DFT results

compound & space group & case & functional & result \\
\hline
monoclinic ammonium metaarsenite & P2$_{1}$/c & free carriers (electrons) & HSE06 + spin-orbit coupling & max. power factor/τ (T = 300 K) 17 ×10¹⁰ W/(m K² s); max. power factor/τ (T = 600 K) 39 ×10¹⁰ W/(m K² s); max. power factor/τ (T = 900 K) 58 ×10¹⁰ W/(m K² s) \\
trigonal FeBiSbO$_{6}$ & P$\bar{3}$ & - & r2SCAN+U & d ln M/d ln V -0.02; bulk modulus 153 GPa \\